Simulation summary

The (11-21) surface of Y3Mg3AgAu2 (P-62m) (ending in half a plane of MgAg over Y) was studied in r2SCAN, where its work function equals 3.57 eV.
Within r²SCAN+rVV10, CaIn2SnTe4 (#10) (remark: without LO-TO splitting) is found to have a top optical phonon of 187 cm-1.
C13H18N6O (#2) was studied in r²SCAN+rVV10, where its mean electron mass equals 6.20 m_e.
Within r2SCAN, BaCdPF (#129) is found to have a bulk modulus of 53 GPa.
Within r2SCAN, a random mixed crystal of MgTi0.5Ge0.5O3 (#148) is found to have a mixing energy of 15.0 meV/atom, an interaction parameter of 0.300 eV per shared site, a density of 4.42 g/cm³ and a volume above Vegard's law of 0.1 %.
Within r2SCAN, Cu4Zn5Si (#12) is found to have a states at the Fermi level of 0.26 per eV per atom.
CaCo3SiGe3O12 (R-3) was studied in HSE06, where its density equals 5.861 g/cm³, its mean distance to the nearest neighbour equals 1.907 Å, its lattice constant a equals 10.16 Å, its lattice constant c equals 6.227 Å and its mean distance from the Co site to its 4 nearest neighbours equals 2.028 Å.
Within HSE06, CsCuHgSe2 (Cmme) is found to have a theoretical least direct gap of 2.59 eV, a theoretical band gap with spin-orbit coupling of 2.10 eV and a theoretical least direct gap with spin-orbit coupling of 2.56 eV.